Calculated properties

Y6IrTe2 in P-62m / r²SCAN+rVV10 / E above hull 22 meV per atom / E_coh per atom 5.25 eV per atom / Fermi-level density of states 0.81 per eV per atom / unrenormalised electronic heat capacity coefficient 17.19 mJ/(mol K²) / density ρ 6.78 g/cm3 / ΔEf with SOC -0.951 eV per atom
Bi3RhO7 in C2221 / r²SCAN / E above hull 44 meV per atom / E_coh per atom 4.04 eV per atom / Fermi-level density of states 0.46 per eV per atom / unrenormalised electronic heat capacity coefficient 12.0 mJ/(mol K²) / density ρ 9.23 g/cm3 / ΔEf with SOC -0.987 eV per atom
Sr3La3ScSe8 in R-3m / r²SCAN+rVV10 / E above hull 68 meV per atom / E_coh per atom 5.19 eV per atom / Fermi-level density of states 0.33 per eV per atom / unrenormalised electronic heat capacity coefficient 11.7 mJ/(mol K²) / density ρ 5.00 g/cm3
DyPtAl in Pnma / r²SCAN (remark: 4f levels left out) / E above hull 0.0 meV per atom / Fermi-level density of states 0.44 per eV per atom / unrenormalised electronic heat capacity coefficient 3.15 mJ/(mol K²) / density ρ 10.94 g/cm3 / ΔEf with SOC -1.251 eV per atom
Sr2Pt3AuGa4 in P-4m2 / r²SCAN / E above hull 8 meV per atom / E_coh per atom 4.40 eV per atom / Fermi-level density of states 0.46 per eV per atom / unrenormalised electronic heat capacity coefficient 10.9 mJ/(mol K²) / density ρ 10.16 g/cm3 / ΔEf with SOC -0.843 eV per atom
La2Rh3CuSi4 in P-4m2 / r²SCAN / E above hull 88 meV per atom / E_coh per atom 5.59 eV per atom / Fermi-level density of states 0.67 per eV per atom / unrenormalised electronic heat capacity coefficient 15.9 mJ/(mol K²) / density ρ 7.21 g/cm3
Cs2IrI2Br4 in I4/mmm / r²SCAN+rVV10 / E above hull 21 meV per atom / E_coh per atom 3.07 eV per atom / Fermi-level density of states 0.57 per eV per atom / unrenormalised electronic heat capacity coefficient 12.15 mJ/(mol K²) / density ρ 5.49 g/cm3 / ΔEf with SOC -1.083 eV per atom
PdV2Te4 in I41/amd / r²SCAN+rVV10 / E above hull 115 meV per atom / E_coh per atom 3.89 eV per atom / Fermi-level density of states 0.38 per eV per atom / unrenormalised electronic heat capacity coefficient 6.23 mJ/(mol K²) / density ρ 7.04 g/cm3 / ΔEf with SOC -0.404 eV per atom
Ni15Al4Sb in P4/mmm / r²SCAN / E above hull 7 meV per atom / E_coh per atom 4.69 eV per atom / Fermi-level density of states 0.53 per eV per atom / unrenormalised electronic heat capacity coefficient 24.8 mJ/(mol K²) / density ρ 8.17 g/cm3 / ΔEf with SOC -0.357 eV per atom
Cs4NaPu3Br12 in C2/m / r²SCAN+U / E above hull 0.0 meV per atom / Fermi-level density of states 0.50 per eV per atom / unrenormalised electronic heat capacity coefficient 23.6 mJ/(mol K²) / density ρ 4.68 g/cm3 / density of states at the Fermi level with spin-orbit coupling 0.52 per eV per atom
Mg4Rh2Ag3 in P-3m1 / r²SCAN / E above hull 57 meV per atom / E_coh per atom 3.21 eV per atom / Fermi-level density of states 0.30 per eV per atom / unrenormalised electronic heat capacity coefficient 6.30 mJ/(mol K²) / density ρ 7.10 g/cm3
Ni8AlSi2 in Immm / r²SCAN / E above hull 35 meV per atom / E_coh per atom 4.98 eV per atom / Fermi-level density of states 0.46 per eV per atom / unrenormalised electronic heat capacity coefficient 12.0 mJ/(mol K²) / density ρ 7.58 g/cm3
Ba2Mg4Sn3Bi in P-4m2 / r²SCAN / E above hull 48 meV per atom / E_coh per atom 2.88 eV per atom / Fermi-level density of states 0.16 per eV per atom / unrenormalised electronic heat capacity coefficient 3.9 mJ/(mol K²) / density ρ 5.19 g/cm3 / ΔEf with SOC -0.580 eV per atom
TbAl4 in Imma / r²SCAN / E above hull 13 meV per atom / Fermi-level density of states 0.25 per eV per atom / unrenormalised electronic heat capacity coefficient 3.00 mJ/(mol K²) / density ρ 4.70 g/cm3 [experiment: TbAl4 (phase not stated): density 4.661 g/cm³ (X-ray density)]
Ba3Cu4Al2 in C2/m / r²SCAN / E above hull 44 meV per atom / E_coh per atom 3.36 eV per atom / Fermi-level density of states 0.62 per eV per atom / unrenormalised electronic heat capacity coefficient 13.14 mJ/(mol K²) / density ρ 5.09 g/cm3
LaGaBi2 in P21/m / r²SCAN+rVV10 / E above hull 135 meV per atom / E_coh per atom 3.65 eV per atom / Fermi-level density of states 0.44 per eV per atom / unrenormalised electronic heat capacity coefficient 4.12 mJ/(mol K²) / density ρ 9.14 g/cm3 / ΔEf with SOC -0.548 eV per atom